Simulation summary

Within DFT (r2SCAN), Li4Al3Si3O12Cl [P-43n] is found to have a static dielectric constant of 5.1. hexacelsian (barium aluminum silicate) [P-3] was studied in DFT (r2SCAN), where its static dielectric constant equals 7.3. Measurements on BaAl2Si2O8 (phase not stated) find a static permittivity of 6.36 (ceramic, microwave frequency).